With r²SCAN, we obtain for orthorhombic Zr$_{2}$Zn$_{3}$Sn intermetallic (Fmmm) an absorptive part of the interband relative permittivity at 0.5 eV of 27, an absorptive part of the interband relative permittivity at 0.75 eV of 25, an absorptive part of the interband relative permittivity at 1 eV of 25, an absorptive part of the interband relative permittivity at 1.25 eV of 25, an absorptive part of the interband relative permittivity at 1.5 eV of 25 and an absorptive part of the interband relative permittivity at 2 eV of 19.
Calculations on tetragonal Sr$_{3}$GeO$_{5}$ (P4/ncc) with r²SCAN yield a Fröhlich polaron constant α of conduction electrons of 2.38, an electron-polaron binding energy E$_{b}$ of 128 meV, an electron polaron effective mass of 0.65 m0 and a mean LO phonon frequency ω$_{LO}$ of 52 meV.
With PBEsol+DMFT, we obtain for Ca2V3O8 (C2/m) (+1.5% biaxial strain in the (001) plane, other dimensions held) a largest long-lived d-shell local moment in the paramagnetic state of 0.998 μB and a largest instantaneous d-electron local moment of 1.564 μB.
With r2SCAN+rVV10, we obtain for KPb2AcCl8 (Pmmm) a K 3p PDOS per atom integrated over occupied states of 6.0, a potassium 3p band centre (filled states only, valence band top at zero) of -11.00 eV, a Pb 6s PDOS per atom integrated over occupied states of 2.0, a lead 6s band centre (filled states only, valence band top at zero) of -5.69 eV, a Pb 6p PDOS per atom integrated over occupied states of 1.2 and an Ac 6d PDOS per atom integrated over occupied states of 1.5.
Calculations on a (010)-oriented surface of monoclinic sodium copper zirconium sulfide (Na$_{2}$Cu$_{2}$ZrS$_{4}$) (C2/m) (top layer Na$_{2}$Cu$_{2}$ZrS$_{4}$, then Na$_{2}$Cu$_{2}$ZrS$_{4}$) with r²SCAN yield a surface energy of 0.68 J/m2.
With r2SCAN+rVV10, we obtain for Na3Bi3US8 (R-3m) a net magnetization of 0.00 μ_B/atom.
With r²SCAN, we obtain for Ga substituting for B in CaB2SiO6 (R-3) (7.14% Ga) a unit-cell parameter a of 4.649 angstrom, a unit cell dimension c of 15.38 angstrom, a ⟨d$_{NN}$⟩ (dopant site, 3-fold coordination) of 1.819 angstrom and a volumetric strain based on volume per atom of 1.510 %.
Calculations on wurtzite BP (P6$_{3}$mc) (under biaxial strain of -1% in the (0001) plane) with GFN1-xTB (tight binding) yield a strain-induced change in total energy of 3.283 meV atom⁻¹ and an average of the two in-plane principal stresses (tension taken as positive) of -4.478 GPa.
With r2SCAN shifted to the HSE06 gap, we obtain for monoclinic potassium cadmium osmium oxide (K$_{3}$Cd$_{2}$OsO$_{6}$) (C2/m) a computed absorption onset relative to the band gap of 0.19 eV, an optical absorption edge at 10 μm⁻¹ (direct transitions only) of 2.73 eV, an absorption coefficient at 589 nm from direct transitions of 0.00 per μm and a limiting efficiency of a 0.5-micrometre-thick solar cell based on the direct absorption spectrum of 11.3 %.
Calculations on the (01-12) surface of LaFe3(BO3)4 (R32) (ending in half a plane of O over FeB, half a plane of O and O, from the bulk band edges) with r2SCAN+U yield a surface electron affinity of 3.96 eV.
Calculations on an aluminum vacancy defect in tetragonal MgAl$_{2}$SiN$_{4}$ (I$\bar{4}$2m) (defect formation energy minimized over growth conditions) with r2SCAN with HSE06 band edges yield a formation energy ΔE$_{f}$ with the Fermi level at the center of the bandgap of 7.25 eV.
With GGA-PBEsol, we obtain for hexagonal palladium nickel phosphide (PdNiP) (P$\bar{6}$2m) (remark: without LO-TO splitting) a maximum zone-center phonon frequency (no LO-TO splitting) of 346 cm-1.
Calculations on orthorhombic Nb$_{3}$Cr$_{5}$ intermetallic (Cmmm) with PET-OMat-S (machine-learned potential) yield an enthalpy of formation of 0.11 eV per atom.
With r2SCAN with HSE06 band edges, we obtain for Ba on Si's site in diamond cubic Si (Fd-3m) a number of singly occupied orbitals in the +1 charge state of 1, a number of singly occupied orbitals in the 0 charge state of 0.00 and a number of singly occupied orbitals in the -1 charge state of 1.
Calculations on pyrite-type MnTe$_{2}$ with r2SCAN+rVV10 yield a phonon band center of 112 cm-1, a Θ$_{D}$ from the first moment of the phonon DOS of 215 K, a largest phonon DOS gap of 29 cm-1, a zero-point energy (ZPE) of 20.8 meV atom⁻¹ and a c$_{V}$(298 K) of 0.235 kJ/(kg K).
Calculations on monoclinic rubidium yttrium neptunium selenide (Rb$_{2}$Y$_{2}$NpSe$_{6}$) (C2/m) with r2SCAN+rVV10 yield a stiffness coefficient c$_{46}$ of 6.3 GPa.